First-principles data

Calculations on NaMgIn2Br5 (space group Cmc21, No. 36) with r2SCAN+rVV10 yield a volume of 30.2 Å3/atom.
Calculations on Sc2WMoC3 (space group Cm, No. 8) with DFT-r2SCAN yield a L* (CIELAB colour) of 73, an a* of -1, a b* coordinate in CIELAB colour space of 7 and a CIELAB chroma C* of 7.
With DFT-HSE06, we obtain for Pt3Al (space group Pm-3m, No. 221) (under biaxial strain of -1.2% in the (001) plane) a mean density of states in a window of roughly ±0.2 eV centred on E_F of 0.551 states/eV per atom, an average Fermi velocity of 4.569 10⁵ m/s, a strain energy of 4.588 meV/atom and a direction-averaged in-plane stress σ_ip (positive for tension) of -4.470 GPa.
With r2SCAN shifted to the HSE06 gap, we obtain for MgInGaS4 (space group Imma) a refractive index along the a axis at 589 nm of 2.68, a RI at 589 nm (along b) of 2.68 and an index of refraction for c-polarized light (589 nm) of 2.75.
With r2SCAN+rVV10, we obtain for Sr2SbAs2 (space group P4/mbm, No. 127) a 4p-projected electron count per As site in the occupied bands of 4.3 and a centre of gravity of the occupied As 4p states with respect to the Fermi energy of -1.80 eV.
With DFT-r2SCAN, we obtain for MgPdCu2 (space group P4/mmm, No. 123) a reflectivity for light of wavelength 450 nm of 56 %, a reflectivity for light of wavelength 550 nm of 63 %, a reflectivity for light of wavelength 633 nm of 72 % and a reflectivity for light of wavelength 650 nm of 73 %.
Calculations on Sc8Mo (space group I4/mmm, No. 139) with DFT-r2SCAN yield a D(E_F) of 1.06 per eV per atom.
With DFT-PBEsol, we obtain for ordered Mo0.5W0.5O3 (space group P1, No. 1) an E_f of -2.10 eV atom⁻¹.